formula	space group	case	method	remark	result
LiOsGe$_4$	I4/mcm, tetragonal	-	r2SCAN	-	volume 15.9 Å3/atom
non-crystalline Ge$_{28}$Te$_{45}$Se$_{10}$S$_{17}$ (at.%)	-	-	r2SCAN+rVV10	a learned potential made the glass	average Ge Born effective charge Z* 2.33 e; average S Born effective charge Z* -1.90 e; average Se Born effective charge Z* -1.57 e; average Te Born effective charge Z* -0.40 e
LaGaSe$_2$	Cm, monoclinic	-	r2SCAN+rVV10	-	E above hull 31 meV per atom; cohesive energy per atom 4.78 eV per atom; volumetric mass density 6.16 g/cm3
RbLiHfF6	P312	-	HSE06	-	electron effective mass m* 0.62 m_e
cryolite-type Na$_3$FeF$_6$	-	-	r2SCAN+U and HSE06	-	maximum polar-mode LO frequency ω$_{LO}$ 574 cm^-1
4H-SiC	P6$_3$mc, hexagonal	substitutional P impurity at the C site complexed with a substitutional B impurity at the Si site	r2SCAN	B_Si–P_C(+1) can rearrange into a lower defect; B_Si–P_C(0) can rearrange into a lower defect; at or just beyond a band edge in HSE06	transition level ε(+1/0) measured from the VBM -0.17 eV
C12H24Ba2Cl2N4NiO18	P-1	-	r2SCAN+U+rVV10	-	magnetization 0.035 T
VRh3	Pm-3m	-0.75% uniaxial strain along [111]	PBEsol	-	softest optical mode frequency at q = 0 (negative if unstable) 132.3 cm^-1
La$_5$FeRe$_3$O$_{16}$	P$\bar{1}$, triclinic	-	r2SCAN+SOC	-	MAE/V 1.52 MJ/m³; MCA energy 1.5 meV per magnetic atom; magnetic polarization J (spin only) 0.07 T
LiVOsGe	F-43m	-	r2SCAN	-	4p-projected electron count per Ge site in the occupied bands 3.3; occupied Ge 4p band centre relative to the VBM -3.92 eV
NiPtHfO$_6$	P4$_2$nm, tetragonal	-	r2SCAN+U	-	Ni phonon band center 230 cm^-1; Pt phonon band center 203 cm^-1; Hf phonon band center 126 cm^-1; O phonon band center 446 cm^-1
SrCaAu6	Pm-3	-	r2SCAN	-	calculated E$_g$^SOC 0.00 eV